Computed values

1. monoclinic BBiCdF10 (space group No. 14): DFT-r2SCAN energy above the convex hull 0.0 meV/atom, energy of cohesion 3.87 eV per atom, mass density 4.92 g/cm^3, formation energy with SOC -2.418 eV per atom
2. tetradymite (Bi14S8Te13) (space group No. 148): r²SCAN+rVV10 energy above the convex hull 17 meV/atom, energy of cohesion 2.98 eV per atom, mass density 7.23 g/cm^3, formation energy with SOC -0.239 eV per atom
3. rhombohedral Br6Na2RbTl (space group No. 146): r²SCAN+rVV10 energy above the convex hull 46 meV/atom, energy of cohesion 2.76 eV per atom, mass density 4.16 g/cm^3, formation energy with SOC -1.316 eV per atom
4. monoclinic OS2Sb2 (space group No. 12): r²SCAN+rVV10 energy above the convex hull 0.0 meV/atom, energy of cohesion 3.62 eV per atom, mass density 4.90 g/cm^3, formation energy with SOC -0.686 eV per atom; vs experimental value: density = 4.68 g/cm³ (kermesite)